When Fe₅Co (P2/m) is calculated with r²SCAN, the nearest-neighbour Fe–Co distance is 2.44 Å and the shortest Fe–Fe bond length is 2.45 Å. When VRuPd (Cmc2₁) is calculated with r²SCAN, the nearest-neighbour V–Ru distance is 2.47 Å and the nearest-neighbour V–Pd distance is 2.64 Å. When Hf₄ZnSnN₂ (P-6m2) is calculated with r²SCAN, the nearest-neighbour Hf–N distance is 2.23 Å, the nearest-neighbour Hf–Zn distance is 2.88 Å and the nearest-neighbour Hf–Sn distance is 3.03 Å. We ran r²SCAN on Ni₉Ge₄B₂ (I-42m) and found that its nearest-neighbour Ni–B distance is 2.14 Å and its nearest-neighbour Ni–Ge distance is 2.28 Å.